DFT results

Q: What does r²SCAN with spin–orbit coupling give for Cu2HgSiTe3Se (Cm, monoclinic) (remark: The undoped crystal's own electrons and holes change the coefficient by 10 μV/K or more up to 10¹⁸ per cm³ at 300 K, up to 10¹⁹ at 600 K and up to 10²⁰ at 900 K, and the second set's often at heavier doping and lower temperature too. Those values, of which some even have their sign reversed, hang on the gap, and on giving electrons and holes the same relaxation time. r2SCAN usually makes a gap too narrow. HSE06 gives these bands a gap of 0.59 eV)?
A: The Seebeck coefficient S of the undoped material in its most conductive direction at 300 K is 33 μV K⁻¹, the Seebeck coefficient S of the undoped material in its most conductive direction at 600 K is -39 μV K⁻¹, the Seebeck coefficient S of the undoped material in its most conductive direction at 900 K is -68 μV K⁻¹, the thermoelectric power of the undoped crystal along its second-best conducting axis at 300 K is -135 μV K⁻¹, the thermoelectric power of the undoped crystal along its second-best conducting axis at 600 K is -102 μV K⁻¹ and the thermoelectric power of the undoped crystal along its second-best conducting axis at 900 K is -92 μV K⁻¹.

Task: estimate the DFT-r2SCAN result for lanthanum iridium palladium boride (La2Ir3Pd2B4) (Fmmm, orthorhombic).
Answer: C11 380 GPa, C12 124 GPa, C13 117 GPa, C22 235 GPa, C23 171 GPa and C33 282 GPa

Q: What does DFT-HSE06 give for the As-H pair (As_N–H_i) in gallium nitride (GaN) (remark: shallow levels aren't counted)?
A: The most positive stable charge state is 1 e and the minimum stable defect charge q is -1 e.

Q: What does DFT-HSE06 give for potassium thallium molybdenum chloride (KTlMoCl6) (P-31c, trigonal)?
A: The max. abs. magnetic moment per Mo atom (within atomic spheres) is 1.39 μ_B.

Q: What does DFT-r2SCAN give for the Eu-Al compound EuAl (Pmmn, orthorhombic)?
A: The compression modulus is 39 GPa.

Q: What does r²SCAN with spin–orbit coupling give for holes in YTaO4 (P21/c)?
A: The thermopower at 900 K for a doping level of 1e+18 cm⁻³ is 880 μV K⁻¹, the thermopower at 900 K for a doping level of 1e+19 cm⁻³ is 682 μV K⁻¹, the thermopower at 900 K for a doping level of 1e+20 cm⁻³ is 483 μV K⁻¹ and the thermopower at 900 K for a doping level of 1e+21 cm⁻³ is 287 μV K⁻¹.

Q: What does r²SCAN+rVV10 give for barium lanthanum palladium telluride (Ba2La12PdTe13) (R-3, rhombohedral) (remark: the magnetic order is undecided)?
A: The magnetization M is 0.04 μB/atom.

Q: What does r²SCAN+rVV10 give for ZrTe2(0001) on a CaZn2As2(0001) substrate?
A: The shortest interfacial contact distance is 2.77 Å and the interface dipole is 0.384 eV.